First-principles data

According to r2SCAN+rVV10, the Ag3Sn2Ge3P6(321) surface [I-43m] (remark: may be polar) has a γ_surf of 1.05 J/m^2.
At the r2SCAN+U level, the InAlVF6(11-20) surface [P312] (top layer F, then F and F) shows a γ_surf of 0.53 J/m^2.
At the r2SCAN+U level, the SrLaMnTaO6(010) surface [Pc] (top layer O, then O and SrO) shows a γ_surf of 1.20 J/m^2.
According to r2SCAN, the LiBiS2(10-14) surface [R-3m] has a γ_surf of 0.27 J/m^2.
At the r2SCAN level, the HfGeSi2O8(010) surface [Cmm2] (thickness t = 9.5 Å) shows a γ_surf of 1.25 J/m^2.
At the PBEsol level, the Nb2RhC(10-17) surface [R-3m] shows a γ_surf of 2.25 J/m^2.
At the PBEsol level, the anti-PbCl2-type Rb2Te(010) surface (thickness t = 11.0 Å) shows a γ_surf of 0.22 J/m^2.
According to r2SCAN, the LaYIn6(112) surface [P4/mmm] has a γ_surf of 0.74 J/m^2.
At the optB86b-vdW level, the Ga2Al2BAs5(11-20) surface [R3m] (thickness t = 7.8 Å) (remark: doubtful: it includes the strain energy of another functional's geometry) shows a γ_surf of 0.71 J/m^2.
At the r2SCAN level, the MgRh4(110) surface [I4/m] (top layer a half-occupied layer of Mg, then Rh) shows a γ_surf of 2.22 J/m^2.
At the PBEsol level, the Sc3AlO6(21-34) surface [R-3] shows a γ_surf of 1.41 J/m^2.
According to r2SCAN+rVV10, the La3In4Ge(310) surface [I4/mcm] has a γ_surf of 1.06 J/m^2.